{"compound": "RhCd3Cu4", "space_group": "I4/mmm", "method": "HISS", "volume of the unit cell (Z = 2) [Å³]": 243.6}